First-principles data

kesterite AgCuZnSnSe4, vacancy on the tin sublattice by r²SCAN+rVV10 with HSE06 band edges (remark: further charges may be stable) => transition level above valence band (+2/+1) 0.18 eV, transition level below conduction band (+2/+1) 0.60 eV, transition level above valence band (+1/0) 0.34 eV, transition level below conduction band (+1/0) 0.45 eV